First-principles data

| Crystal | Space group | Functional | Result |
|---|---|---|---|
| Cd2 Hg5 Te7 | R3m | PET-MAD-S 1.6 (machine-learned potential) | cell volume V (hexagonal axes, Z = 3) 1489 Å³ |
| Al1 Co2 Ir2 Ti2 Zn1 | P-4m2 | DFT (PBEsol) | cell volume V (8 atoms) 104.4 Å³ |
| Ag2 Al2 Sr1 | P4/nmm | hybrid DFT (HSE06) | cell volume V 223.2 Å³; number of formula units Z 2; volume per atom 22.32 Å³ |
| Nb2 O7 Sn2 | Fd-3m | DFT (r2SCAN) | cell volume V 1198 Å³; number of formula units Z 8 |
| Au3ZnAl2 | P4/mmm | GAM | cell volume V (6 atoms) 99.77 Å³ |
| Al1 Co4 Si3 | R3 | DFT (r2SCAN) | cell volume V (hexagonal axes, Z = 3) 261.4 Å³ |
| As1 La2 Te1 | P63/mmc | DFT (r2SCAN) | cell volume V (8 atoms) 258.1 Å³ |
| Ag1 Ba1 Mg1 | Pnma | DFT (r2SCAN) | cell volume V 371.0 Å³; number of atoms in the cell 12 |
| La2NiSb | Pnma | r2SCAN+rVV10 | cell volume V (16 atoms) 441.1 Å³ |
| YBiO4 | I41/amd | DFT (r2SCAN) | cell volume V 373.9 Å³; number of atoms in the cell 24 |
| Al2 As2 In1 Sb1 | I-4m2 | DFT (PBEsol) | cell volume V 320.3 Å³; number of atoms in the cell 12; volume per atom 26.69 Å³ |
| YAg3P2S8 | C2/c | r2SCAN+rVV10 | cell volume V 1216 Å³; number of formula units Z 4 |